First-principles data

crystal	symmetry	method	result
CeFe8Ni4	I4/mmm	r2SCAN	unit cell volume 334.6 Å³; number of formula units Z 2; volume per atom 12.87 Å³
Co2HfSi2	I4/mmm	PBEsol	unit cell volume (Z = 2) 129.6 Å³; volume per atom 12.96 Å³
GaAlB2As4	Pm	PET-OMat-S (machine-learned potential)	unit cell volume 149.6 Å³; number of formula units Z 1; volume per atom 18.71 Å³
Ag4PdPt4	I4/mmm	EAM (force field)	unit cell volume (Z = 2) 274.1 Å³; volume per atom 15.23 Å³
Co5Ti3	P4/mmm	r2SCAN	unit cell volume 102.3 Å³; number of atoms in the cell 8; volume per atom 12.79 Å³
MgHg4O5	R3m	PBE	unit cell volume (hexagonal axes) 509.8 Å³; number of atoms in the cell 30; volume per atom 16.99 Å³
BaTe3	P-421m	PBEsol+SOC	unit cell volume 264.1 Å³; number of formula units Z 2; volume per atom 33.01 Å³
LaNaO6Zr2	Imm2	r2SCAN+D3(BJ)-ATM	unit cell volume 268.7 Å³; number of formula units Z 2; volume per atom 13.43 Å³